First-principles data

With r2SCAN, we obtain for V$_{4}$Al$_{5}$ (C2/m) a net moment m per formula unit of 0.00 Bohr magnetons.

Calculations on rubidium potassium aluminum fluoride (RbK2AlF6) (#225) with r2SCAN yield a magnetic moment of 0.00 μB/formula unit.

With r2SCAN, we obtain for SmDyAl$_{2}$O$_{6}$ (Pmn2$_{1}$) (remark: 4f moments left out) a net moment m per formula unit of 0.00 Bohr magnetons.

With PBEsol, we obtain for MnCrB$_{8}$ (P2/m) a net magnetic moment of 0.59 μB per formula unit.

With r2SCAN, we obtain for ScB (P$\bar{6}$m2) (remark: the magnetic order is undecided) a net magnetic moment of 0.23 μB/formula unit.

With r2SCAN+rVV10, we obtain for BiSc$_{5}$Se$_{4}$ (Immm) a total spin moment of 0.00 μB/formula unit.

Calculations on NbO (Pm$\bar{3}$m) with r2SCAN yield a total magnetic moment of 0.00 μB per formula unit.

Calculations on LuMg$_{2}$Ir (Cmcm) with r2SCAN yield a magnetic moment of 0.00 μB/formula unit.

Calculations on LaI$_{2}$Br (Cmcm) with HSE06+D3 yield a total magnetic moment per formula unit of 0.00 μB.

With r2SCAN, we obtain for ZrFe$_{6}$Ge$_{6}$ (Immm) a total magnetic moment of 0.00 μB per formula unit.

With r2SCAN, we obtain for Eu(OH)$_{2}$I (P2$_{1}$/m) (remark: the magnetic order is undecided) a net magnetic moment of 6.2 μB per formula unit.

With r2SCAN+SOC, we obtain for Co$_{2}$AlSi (Fm$\bar{3}$m) a total spin moment of 1.24 μB per formula unit.